Calculations on RhInF6 (R-3) with r2SCAN+U yield a modulus of rigidity (G) of 28 GPa and an E of 68 GPa.
Calculations on YInSe2 (R-3m) with r2SCAN+rVV10 yield a modulus of rigidity (G) of 25 GPa and an E of 63 GPa.
With r2SCAN, we obtain for Ag5Mg2Li2 (I4/mmm) a modulus of rigidity (G) of 16 GPa and an E of 43 GPa.
Calculations on Ti4Hf5N10 (P2/m) with r2SCAN yield a modulus of rigidity (G) of 163 GPa and an E of 405 GPa.